Simulation summary

## Ca3V2O7 (Cm)
r2SCAN+U results
energy above hull: 13 meV/atom
density: 4.00 g/cm³

## Ga2Sn2S5 (Pna2_1)
r²SCAN results
energy above hull: 0.0 meV/atom
cohesive energy: 3.68 eV/atom
density: 4.09 g/cm³
formation energy with spin-orbit coupling: -0.681 eV/atom
experimental value: density 4.23 g/cm³ (orthorhombic, calculated from X-ray cell)

## CsYBe2Br8 (R-3)
r2SCAN+rVV10 results
energy above hull: 30 meV/atom
cohesive energy: 3.69 eV/atom
density: 4.10 g/cm³

## RbKSnSe2S (P-1)
r2SCAN+rVV10 results
energy above hull: 5 meV/atom
cohesive energy: 3.36 eV/atom
density: 3.66 g/cm³
formation energy with spin-orbit coupling: -1.072 eV/atom

## Ti2O3 (Cc)
r2SCAN+U results
energy above hull: 68 meV/atom
density: 4.18 g/cm³
experimental value: Ti2O3 (corundum, R-3c): density 4.574 g/cm³ (298 K, X-ray diffraction)

## Hf2Fe2CoIrAl2 (P-4m2)
r²SCAN results
energy above hull: 81 meV/atom
cohesive energy: 5.67 eV/atom
density: 11.54 g/cm³
formation energy with spin-orbit coupling: -0.538 eV/atom